Computed values

## α-Ga2O3
PET-OMAD-S (machine-learned potential) results
cell volume (hexagonal axes): 291.7 Å³
number of formula units Z: 6
volume per atom: 9.724 Å³

## Ba3 Gd4 O9 (space group R3)
DFT-r2SCAN results
cell volume (hexagonal axes, Z = 3): 850.1 Å³
volume per atom: 17.71 Å³